We ran r2SCAN on a ScAg/3C-SiC(100) Schottky contact and found that its interface energy is 1.15 J/m². When Pd3Sn on SiGe(110) is calculated with r2SCAN, the interface energy is 0.19 J/m². We ran r2SCAN on a Pd₂Ga/BeTe(001) Schottky contact and found that its interface energy is 0.76 J/m². When a Sc₂Pt/ZnSe(001) Schottky contact is calculated with r2SCAN, the interface energy is -0.72 J/m².